With r²SCAN, we obtain for Li3CuU2S6 (P-1, #2) a states at Fermi level with spin-orbit coupling of 0.18 per eV per atom.
Calculations on the (001) surface of Pb3Sn2SeTe4 (I4/mmm) (15.8 Å film) with PET-OMAD-S (machine-learned potential) yield a surface energy of 0.2 J/m².
Calculations on Ta6AlGe (Pm-3, #200) with r²SCAN yield an interband ε2 (3 eV) of 17 and an interband ε2 (5 eV) of 11.
With r2SCAN+rVV10, we obtain for K4CuIn5Se10 (P-1, #2) a net magnetic moment of 0.0 μB per atom.
Calculations on ScRhNiHg (F-43m, #216) with HSE yield a lowest optical phonon at the zone centre (negative if imaginary) of 138.6 cm⁻¹.
With r2SCAN+rVV10, we obtain for Pd2SBr2 (I41/amd) an energy above hull of 62 meV/atom, a cohesive energy of 3.35 eV/atom and a density of 4.70 g/cm³.
With r²SCAN, we obtain for YIrF7 (P21/c, #14) a nearest neighbours (Ir–F) of 1.92 Å and a nearest neighbours (Y–F) of 2.16 Å.
With r²SCAN, we obtain for Y3Ag4AsS8 (R-3m, #166) a mean electron effective mass of 0.27 electron masses.
With r²SCAN, we obtain for Ba3Pt2Cu (Pnma, #62) a states at the Fermi level per eV per atom of its element (Ba 5d) of 0.65, a states at the Fermi level per eV per atom of its element (Pt 5d) of 0.14 and a states at the Fermi level per eV per atom of its element (Cu 3d) of 0.084.
Calculations on GeS (P4/nmm, #129) with HSE06 + spin-orbit coupling yield a undoped Seebeck coefficient (600 K) of 188 μV/K and a undoped Seebeck coefficient (900 K) of 133 μV/K.
With r2SCAN + spin-orbit coupling, we obtain for valence-band holes in Mg2CdSeS2 (Cmc21, #36) a Seebeck coefficient at 900 K (doping 1e+18 per cm³) of 792 μV/K, a Seebeck coefficient at 900 K (doping 1e+19 per cm³) of 594 μV/K, a Seebeck coefficient at 900 K (doping 1e+20 per cm³) of 397 μV/K and a Seebeck coefficient at 900 K (doping 1e+21 per cm³) of 210 μV/K.
With GGA-PBEsol, we obtain for ZrNbFe2 (P4/mmm, #123) a formation energy of -0.2 eV per atom.
With r2SCAN+U, we obtain for Ca2Co3O8 (P-1, #2) (at 600 kelvin) a frequency below which heat is carried (50%) of 93 cm-1 and a frequency below which heat is carried (90%) of 240 cm-1.
Calculations on BaPbSi2O6 (Cmcm) with r2SCAN shifted to the HSE06 gap yield an onset of direct absorption at 1 per μm of 5.84 eV, a calculated onset above band gap of 0.70 eV, an onset of direct absorption at 10 per μm of 5.92 eV, a direct absorption at 589 nm of 0.00 per μm and an efficiency of an ideal solar cell 0.5 μm thick by direct absorption of 0.0 %.
With r²SCAN, we obtain for the (001) surface plane of Ba4MnGa2S6F4 (Cmce, #64) (terminated by a half-occupied layer of F over Ga) an outer atoms move out from slab middle (F) of -0.30 Å.
With r²SCAN, we obtain for Pd2GeSb (P21/c) a quadrupole coupling size (Sb) of 82.6 MHz and a highest NQR line (Sb) of 21.9 MHz.